PdAuZnAl (F4̄3m, cubic)
functional: DFT-r2SCAN
N_4d(E_F) of Pd in states/(eV·Pd atom): 0.19
N_5d(E_F) of Au in states/(eV·Au atom): 0.073
N_3d(E_F) of Zn in states/(eV·Zn atom): 0.007
N_3p(E_F) of Al in states/(eV·Al atom): 0.37

Y2CuAl7 (P4mm)
functional: DFT-r2SCAN
N_4d(E_F) of Y in states/(eV·Y atom): 0.56
N_3d(E_F) of Cu in states/(eV·Cu atom): 0.048
N_3p(E_F) of Al in states/(eV·Al atom): 0.18

ZrRuRhAl (F-43m)
functional: DFT-r2SCAN
N_4d(E_F) of Zr in states/(eV·Zr atom): 0.027
N_4d(E_F) of Ru in states/(eV·Ru atom): 0.074
N_4d(E_F) of Rh in states/(eV·Rh atom): 0.058
N_3p(E_F) of Al in states/(eV·Al atom): 0.018

In₂Ga₃Sn₂ (P1̄, triclinic)
functional: DFT-r2SCAN
N_5s(E_F) of In in states/(eV·In atom): 0.096
N_5p(E_F) of In in states/(eV·In atom): 0.22
N_4s(E_F) of Ga in states/(eV·Ga atom): 0.059
N_4p(E_F) of Ga in states/(eV·Ga atom): 0.22
N_5s(E_F) of Sn in states/(eV·Sn atom): 0.061
N_5p(E_F) of Sn in states/(eV·Sn atom): 0.37

CaAg₃Sb₂ (Immm, orthorhombic)
functional: DFT-r2SCAN
N_3d(E_F) of Ca in states/(eV·Ca atom): 0.15
N_4d(E_F) of Ag in states/(eV·Ag atom): 0.017
N_5s(E_F) of Sb in states/(eV·Sb atom): 0.034
N_5p(E_F) of Sb in states/(eV·Sb atom): 0.13

1T-PdS₂ (P3̄m1, trigonal)
functional: r2SCAN+rVV10
N_4d(E_F) of Pd in states/(eV·Pd atom): 0.24
N_3p(E_F) of S in states/(eV·S atom): 0.25

Mg₂Ni₄Ga₃ (Cmce, orthorhombic)
functional: DFT-r2SCAN
N_3d(E_F) of Ni in states/(eV·Ni atom): 0.50
N_4s(E_F) of Ga in states/(eV·Ga atom): 0.061
N_4p(E_F) of Ga in states/(eV·Ga atom): 0.39

SrMo₆Se₄S₄ (P1, triclinic)
functional: DFT-r2SCAN
N_4d(E_F) of Sr in states/(eV·Sr atom): 0.042
N_4d(E_F) of Mo in states/(eV·Mo atom): 0.31
N_4p(E_F) of Se in states/(eV·Se atom): 0.12
N_3p(E_F) of S in states/(eV·S atom): 0.11

HfTi₄Ru₅ (P4/mmm, tetragonal)
functional: DFT-r2SCAN
N_5d(E_F) of Hf in states/(eV·Hf atom): 0.19
N_3d(E_F) of Ti in states/(eV·Ti atom): 0.25
N_4d(E_F) of Ru in states/(eV·Ru atom): 0.10

MoPdPt (Pmmm, orthorhombic)
functional: DFT-r2SCAN
N_4d(E_F) of Mo in states/(eV·Mo atom): 1.03
N_4d(E_F) of Pd in states/(eV·Pd atom): 0.29
N_5d(E_F) of Pt in states/(eV·Pt atom): 0.33

NbCoRu (C2/m, monoclinic)
functional: DFT-r2SCAN
N_4d(E_F) of Nb in states/(eV·Nb atom): 0.49
N_3d(E_F) of Co in states/(eV·Co atom): 0.65
N_4d(E_F) of Ru in states/(eV·Ru atom): 0.63

Cu₃Cr₈SnS₁₆ (R3m, rhombohedral)
functional: DFT-r2SCAN
N_3d(E_F) of Cu in states/(eV·Cu atom): 0.47
N_3d(E_F) of Cr in states/(eV·Cr atom): 0.19
N_5s(E_F) of Sn in states/(eV·Sn atom): 0.034
N_5p(E_F) of Sn in states/(eV·Sn atom): 0.011
N_3p(E_F) of S in states/(eV·S atom): 0.24

Ti₃ON₃ (I4̄3m, cubic)
functional: DFT-r2SCAN
N_3d(E_F) of Ti in states/(eV·Ti atom): 0.38
N_2p(E_F) of O in states/(eV·O atom): 0.059
N_2p(E_F) of N in states/(eV·N atom): 0.066

Rb₆VP₄ (P6₃mc, hexagonal)
functional: r2SCAN+rVV10
N_3d(E_F) of V in states/(eV·V atom): 0.041
N_3p(E_F) of P in states/(eV·P atom): 2.27

Ba₂Ag₄Sb₃As (P4̄m2, tetragonal)
functional: r2SCAN+rVV10
N_5d(E_F) of Ba in states/(eV·Ba atom): 0.23
N_4d(E_F) of Ag in states/(eV·Ag atom): 0.11
N_5s(E_F) of Sb in states/(eV·Sb atom): 0.021
N_5p(E_F) of Sb in states/(eV·Sb atom): 0.63
N_4s(E_F) of As in states/(eV·As atom): 0.039
N_4p(E_F) of As in states/(eV·As atom): 0.56

Y₂Pt₄Ge₃Si (P4̄m2, tetragonal)
functional: DFT-r2SCAN
N_4d(E_F) of Y in states/(eV·Y atom): 0.67
N_5d(E_F) of Pt in states/(eV·Pt atom): 0.35
N_4s(E_F) of Ge in states/(eV·Ge atom): 0.037
N_4p(E_F) of Ge in states/(eV·Ge atom): 0.37
N_3p(E_F) of Si in states/(eV·Si atom): 0.23

LaCoRhAs₂ (P4/nmm, tetragonal)
functional: DFT-r2SCAN
N_5d(E_F) of La in states/(eV·La atom): 0.47
N_4f(E_F) of La in states/(eV·La atom): 0.093
N_3d(E_F) of Co in states/(eV·Co atom): 0.81
N_4d(E_F) of Rh in states/(eV·Rh atom): 0.40
N_4s(E_F) of As in states/(eV·As atom): 0.038
N_4p(E_F) of As in states/(eV·As atom): 0.27

Hf₄Zn₂CN (P3̄m1, trigonal)
functional: DFT-r2SCAN
N_5d(E_F) of Hf in states/(eV·Hf atom): 0.65
N_3d(E_F) of Zn in states/(eV·Zn atom): 0.021
N_2p(E_F) of C in states/(eV·C atom): 0.10
N_2p(E_F) of N in states/(eV·N atom): 0.089

La₃Mg₃Al₈ (Immm, orthorhombic)
functional: DFT-r2SCAN
N_5d(E_F) of La in states/(eV·La atom): 0.82
N_4f(E_F) of La in states/(eV·La atom): 0.077
N_3p(E_F) of Al in states/(eV·Al atom): 0.26

NbAuZn4 (P6/mmm)
functional: DFT-r2SCAN
N_4d(E_F) of Nb in states/(eV·Nb atom): 1.30
N_5d(E_F) of Au in states/(eV·Au atom): 0.093
N_3d(E_F) of Zn in states/(eV·Zn atom): 0.011

Sc₂RuZn₃ (P6₃/mmc, hexagonal)
functional: DFT-r2SCAN
N_3d(E_F) of Sc in states/(eV·Sc atom): 0.88
N_4d(E_F) of Ru in states/(eV·Ru atom): 0.81
N_3d(E_F) of Zn in states/(eV·Zn atom): 0.018

Sc7GeS5 (Cmcm)
functional: DFT-r2SCAN
N_3d(E_F) of Sc in states/(eV·Sc atom): 0.96
N_4s(E_F) of Ge in states/(eV·Ge atom): 0.010
N_4p(E_F) of Ge in states/(eV·Ge atom): 0.087
N_3p(E_F) of S in states/(eV·S atom): 0.058

Ca₄GeBr₅ (C2/m, monoclinic)
functional: r2SCAN+rVV10
N_3d(E_F) of Ca in states/(eV·Ca atom): 0.17
N_4s(E_F) of Ge in states/(eV·Ge atom): 0.006
N_4p(E_F) of Ge in states/(eV·Ge atom): 1.63
N_4p(E_F) of Br in states/(eV·Br atom): 0.025

La8RuRh2Ir (P2/m)
functional: DFT-r2SCAN
N_5d(E_F) of La in states/(eV·La atom): 0.83
N_4f(E_F) of La in states/(eV·La atom): 0.077
N_4d(E_F) of Ru in states/(eV·Ru atom): 0.15
N_4d(E_F) of Rh in states/(eV·Rh atom): 0.13
N_5d(E_F) of Ir in states/(eV·Ir atom): 0.093